First-principles data

| crystal | symmetry | theory | result |
|---|---|---|---|
| monoclinic CsRbLi$_{2}$HfSe$_{4}$ | No. 3 | r2SCAN | unit cell volume 280.9 Å³; number of atoms in the cell 9; volume per atom 31.21 Å³ |
| monoclinic AlGaS$_{2}$Te | No. 8 | HSE06 | cell volume 251.2 Å³; number of atoms in the cell 10 |
| hexagonal NbWMo$_{2}$S$_{8}$ | No. 187 | optB88-vdW | cell volume (12 atoms) 222.7 Å³; volume per atom 18.56 Å³ |
| monoclinic Na$_{2}$CdSiSe$_{2}$S$_{2}$ | No. 5 | AM05 | volume of the conventional unit cell (Z = 2) 358.7 Å³ |
| orthorhombic CdZn$_{3}$Se$_{4}$ | No. 31 | r²SCAN+rVV10 | unit cell volume 381.0 Å³; number of formula units Z 2; volume per atom 23.81 Å³ |
| trigonal In$_{3}$Te$_{4}$ | No. 164 | r²SCAN+rVV10 | unit cell volume 248.3 Å³; number of formula units Z 1 |
| monoclinic Ni$_{9}$Pd$_{2}$B$_{10}$ | No. 12 | r2SCAN | volume of the conventional unit cell 712.3 Å³; number of atoms in the cell 84 |
| orthorhombic SrAgBi | No. 36 | r2SCAN | unit-cell volume (Z = 4) 362.4 Å³ |
| monoclinic Mg$_{2}$Nb$_{2}$O$_{7}$ | No. 12 | r2SCAN | cell volume 296.8 Å³; number of formula units Z 2 |
| trigonal In$_{2}$Al$_{4}$As$_{4}$BiP | No. 156 | r2SCAN | unit cell volume 306.3 Å³; number of formula units Z 1 |
| tetragonal ScZrRh$_{2}$ | No. 123 | HSE06 | cell volume (Z = 1) 68.35 Å³; volume per atom 17.09 Å³ |
| NiVO4 | C2/c | HSE06 | cell volume 268.6 Å³; number of formula units Z 4 |
| cubic LuAu$_{5}$ | No. 216 | SevenNet-0 (machine-learned potential) | unit-cell volume (Z = 4) 472.3 Å³ |
| monoclinic Y$_{2}$ScNbO$_{7}$ | No. 8 | MACE-MPA-0 (machine-learned potential) | unit-cell volume (Z = 2) 359.9 Å³ |
| cubic Mo$_{3}$Hg | No. 223 | HISS | cell volume V 128.2 Å³; number of formula units Z 2 |
| brannerite-type magnesium metavanadate | No. 12 | r2SCAN | unit-cell volume (18 atoms) 202.1 Å³ |